Calculated properties

When Y5MgZn6 (Immm) is calculated with r²SCAN, the unscreened Drude ħω_p is 3.23 eV, the smallest eigenvalue of the unscreened plasma frequency tensor is 3.06 eV, the lowest volume plasmon energy Ep is 12.89 eV, the absorptance averaged over the solar spectrum in the opaque limit is 44 %, the visible light transmittance of a 10 nm film is 26 % and the hyperbolic bandwidth is 0.00 eV.